crystal & symmetry & case & experimental value & method & remark & result \\
\hline
Ti2CuSn & I4/mmm & - & - & r2SCAN & - & E$_{f}$ -0.29 eV/atom \\
triclinic C$_{14}$H$_{10}$N$_{2}$O$_{4}$S & P$\bar{1}$ & - & - & r2SCAN+rVV10 & - & per-atom electron population of the occupied C(2p) states 2.8; occupied C 2p band center relative to the valence band maximum -4.63 eV; per-atom electron population of the occupied H(1s) states 0.7; occupied H 1s band center relative to the valence band maximum -5.82 eV; per-atom electron population of the occupied O(2p) states 4.6; occupied O 2p band center relative to the valence band maximum -3.74 eV \\
orthorhombic sodium cadmium aluminum fluoride (NaCdAlF$_{6}$) & Pnma & - & - & r2SCAN & - & formation energy relative to the convex hull 0.0 meV atom⁻¹; cohesive energy 4.47 eV/atom; crystallographic density D$_{x}$ 4.09 g cm⁻³ \\
monoclinic Sc$_{6}$GeTe$_{2}$Se$_{3}$ & C2/m & - & - & r2SCAN & - & Fermi-level density of states g(E$_{F}$) in the presence of SOC 0.49 per eV per atom \\
orthorhombic titanium iron nitride (Ti$_{4}$FeN$_{2}$) & Cmcm & - & - & r2SCAN & - & magnetic moment per atom 0.00 μB/atom \\
orthorhombic barium tungsten oxide (Ba$_{2}$WO$_{5}$) & Pnma & - & - & r2SCAN & - & cell volume per atom 15.3 Å3/atom \\
GdCuO2 & P63/mmc & at 3 GPa & - & PET-OMat-S (machine-learned potential) & - & lowest optical-branch frequency at the BZ center (negative for an imaginary mode) 40.71 cm^-1 \\
Mn3SnC & Pm-3m & - & - & r2SCAN & - & phonon free energy at 50 K 44 meV atom⁻¹; phonon free energy at 100 K 42 meV atom⁻¹; phonon free energy at 200 K 27 meV atom⁻¹; phonon free energy at 298 K 3 meV atom⁻¹; phonon free energy at 600 K -112 meV atom⁻¹; phonon free energy at 1000 K -322 meV atom⁻¹ \\
orthorhombic titanium zinc nitride (Ti$_{2}$ZnN) & Cmcm & - & - & PBEsol+DMFT at 600 K with a fixed double counting, paramagnetic & - & DMFT-calculated electronic gap of the paramagnet 0.0 eV; mass renormalisation factor within DMFT 1.19; coefficient of the T-linear electronic heat capacity per formula unit in DMFT 6.1 mJ/(mol K²); max. local √⟨m_z²⟩ (DMFT) 1.64 Bohr magnetons; largest long-lived local moment of the paramagnet along a single axis from dynamical mean-field theory 0.15 Bohr magnetons \\
tetragonal cadmium copper arsenide (CdCuAs) & I4$_{1}$md & - & - & r2SCAN & - & cell volume per atom 19.0 Å3/atom \\
hexagonal lithium niobium oxide (LiNbO$_{2}$) & P6$_{3}$/mmc & -2% uniaxial strain parallel to [11$\bar{2}$0] & - & r2SCAN & - & strain energy 5.129 meV atom⁻¹; uniaxial stress (tension positive) -8.755 GPa \\
monoclinic magnesium zinc selenide (MgZn$_{2}$Se$_{3}$) & Cc & - & - & HSE06 & - & cell volume per atom 24.2 Å3/atom \\
orthorhombic SrCu$_{2}$GeSe$_{4}$ & Pmn2$_{1}$ & - & - & r2SCAN+rVV10 shifted to the HSE06 gap & - & computed E$_{onset}$ − E$_{g}$ 0.13 eV; direct absorption onset at α = 10 μm⁻¹ 2.39 eV; direct-transition absorption coefficient α(589 nm) 3.7 per μm; ideal solar cell efficiency for a 0.5 μm thick absorber with direct absorption only 24.5 % \\
trigonal CdBe$_{7}$S$_{5}$Se$_{3}$ & P3m1 & - & - & r2SCAN & - & onset of the high-absorption region (α ≥ 10/μm) 4.763 eV; 589 nm reflectivity 17.77 %; refractive index at a wavelength of 589 nm 2.458; extinction coefficient at 589 nm 0.000; refractive index at a wavelength of 193 nm 3.807; extinction coefficient at 193 nm 1.446 \\
rhombohedral CdTiO$_{3}$(01$\bar{1}$2) surface & - & - & - & r2SCAN & - & E$_{surf}$ 1.05 J/m^2 \\
non-crystalline Ga$_{0.36}$In$_{0.32}$Zn$_{0.32}$O$_{1.34}$ & - & - & - & r2SCAN+rVV10 & a learned potential made the glass & harmonic phonon specific heat at 500 K 0.506 kJ/(kg K); harmonic phonon specific heat at 600 K 0.521 kJ/(kg K) \\
hexagonal lithium tantalum vanadium sulfide (Li$_{2}$TaVS$_{4}$) & P$\bar{6}$m2 & - & - & r2SCAN & - & electric field gradient V$_{zz}$ at Li -0.05 ×10²¹ V/m²; (V$_{xx}$ − V$_{yy}$)/V$_{zz}$ at the Li site 0.05; absolute value of the nuclear quadrupole coupling constant of lithium 0.045 MHz; highest-frequency Li NQR line 0.022 MHz; electric field gradient V$_{zz}$ at Ta -6.22 ×10²¹ V/m²; (V$_{xx}$ − V$_{yy}$)/V$_{zz}$ at the Ta site 0.05 \\
ZrS$_{2}$Br$_{2}$ & - & neutral missing sulfur atom (VS) (site 1 of 2) in a sheet, simulation box of 30 atoms & - & HISS & doubtful & EA 4.37 eV \\
orthorhombic lutetium copper oxide (LuCuO$_{3}$) & Pbcm & - & - & r2SCAN+U+rVV10 & - & cell volume per atom 11.4 Å3/atom \\
C23H16O & P-1 & - & - & HSE06 & - & computed minimum direct band gap 3.27 eV; computed band-gap energy (incl. SOC) 3.25 eV \\
moganite (SiO$_{2}$) & - & +1.5% isotropic strain within the (100) plane & unstrained SiO2 (quartz, P3121): refractive index 1.5 (rounded); unstrained SiO2 (α-quartz, P3121): electronic permittivity 2.4 & r2SCAN & - & lowest optical-branch frequency at the BZ center (negative for an imaginary mode) 57.29 cm^-1; mean high-frequency relative permittivity 2.337; n$_{∞}$ (orientational average) 1.529 \\
Y6Mg23Pt & Fm-3m & - & - & r2SCAN & - & computed VBM–CBM gap 0.00 eV \\
Ti4CuAu3 & P4mm & - & - & r2SCAN & - & density of states at the Fermi level 0.51 per eV per atom \\
ZrRu3B & Pm-3m & - & - & r2SCAN & - & interband part of Im ε(ω) at a photon energy of 3 eV 39; interband part of Im ε(ω) at a photon energy of 5 eV 11 \\